DFT results

BaGeO2 (P-1); r2SCAN meta-GGA; cell volume (Z = 20): 1477 Å³; volume per atom: 18.46 Å³
GaZr4S8 (F-43m); r2SCAN meta-GGA; cell volume: 1148 Å³; number of formula units Z: 4
CaPt3O6 (Cmmm); r2SCAN meta-GGA; cell volume: 237.6 Å³; number of formula units Z: 2; volume per atom: 11.88 Å³
metaarsenic acid (P-1); r2SCAN+rVV10; cell volume: 92.40 Å³; number of formula units Z: 2
SmBiW2O9 (Pnma); BLYP; cell volume: 788.3 Å³; number of formula units Z: 4
GaAl3N3P (Cm); r2SCAN meta-GGA; cell volume (Z = 2): 205.8 Å³
LuCuO3 (P-1); r2SCAN+U+rVV10; cell volume: 117.2 Å³; number of formula units Z: 2
BaSr2Sb2 (P-3m1); DFT-LDA; cell volume: 188.5 Å³; number of atoms in the cell: 5
Ca2GeN2 (P42/mbc); r2SCAN meta-GGA; cell volume: 624.4 Å³; number of formula units Z: 8
cobalt oxide hydroxide (Pnma); r2SCAN+rVV10; cell volume (Z = 4): 123.2 Å³; volume per atom: 7.700 Å³
K4AuICl2 (P2/m); r2SCAN+SOC; cell volume: 286.5 Å³; number of atoms in the cell: 8; volume per atom: 35.81 Å³
In2O3 (Pbcn); PET-OMat-S+D3(BJ) (machine-learned potential); cell volume: 252.5 Å³; number of atoms in the cell: 20